Computed values

Task: estimate the DFT-r2SCAN result for K3MoO5 (space group No. 166).
Answer: density 2.65 g/cm³, energy above competing phases 46 meV/atom and cohesive energy 4.48 eV/atom

Q: What does DFT-r2SCAN give for La2Ir3AlSi4 (space group No. 115)?
A: The volume is 18.0 Å³/atom.

Task: estimate the HISS result for a (11-20)-oriented surface of InAl3BAs5 (space group No. 160) (7.9 Å film).
Answer: calculated band gap 1.84 eV

Q: What does HISS+SOC give for a (11-20)-oriented surface of IrF3 (space group No. 167) (4.9 Å film)?
A: The calculated smallest direct gap is 3.355 eV.

Task: estimate the r2SCAN+rVV10 result for HfSi (110) (Pnma)/ScNiBi (110) (F-43m) (remark: this method failed a lab check: work of separation).
Answer: work of separation 2.10 J/m²

Task: estimate the DFT-r2SCAN result for Sc6Fe2In (space group No. 71).
Answer: bulk modulus 67 GPa

Q: What does r2SCAN with HSE06 band edges give for S on N's site in MgZrN2 (space group I41/amd) (in the growth that favours it most)?
A: The formation energy with Fermi level in mid gap is 1.34 eV.

Task: estimate the DFT-r2SCAN result for MgNiGe (space group Pnma).
Answer: field gradient Vzz (Mg) -0.90 ×10²¹ V/m², field gradient's asymmetry (Mg) 0.50, quadrupole coupling size (Mg) 4.32 MHz, highest NQR line (Mg) 1.24 MHz, field gradient Vzz (Ni) 3.01 ×10²¹ V/m² and field gradient's asymmetry (Ni) 0.69

Q: What does DFT-r2SCAN give for Ti4GaC2Sb (space group No. 187)?
A: The interband ε2 (3 eV) is 12 and the interband ε2 (5 eV) is 12.

Task: estimate the DFT-r2SCAN result for Ca5CuZn4 (space group No. 123).
Answer: wavelength (dip in reflectance) 600 nm and reflectance (dip in reflectance) 44 %

Q: What does DFT-r2SCAN give for Y3Au5 (space group No. 189)?
A: The electrons per atom (filled shells, Y 4d) is 2.1, the band centre from the Fermi level (filled shells, Y 4d) is -2.95 eV, the electrons per atom (filled shells, Au 5d) is 9.6 and the band centre from the Fermi level (filled shells, Au 5d) is -5.05 eV.

Q: What does DFT-r2SCAN give for Nb2FeNiSn2 (space group No. 122) (at 300 K)?
A: The frequency below which heat is carried in 100 nm grains (50%) is 103 cm-1 and the frequency below which heat is carried in 100 nm grains (90%) is 188 cm-1.